r²SCAN+rVV10 run on ilmenite-type CuVO3 (R-3, No. 148) finished: cell volume (hexagonal axes, Z = 6) = 292.5 Å³
r²SCAN+rVV10 run on ZrSeCl (P-1, No. 2) finished: cell volume (Z = 2) = 149.5 Å³
r²SCAN+rVV10 run on BaIn2Te4 (Cccm, No. 66) finished: cell volume = 1057 Å³, number of atoms in the cell = 28
PET-OMat-S (machine-learned potential) run on La2WO6 (R-3, No. 148) finished: cell volume (hexagonal axes, Z = 3) = 561.0 Å³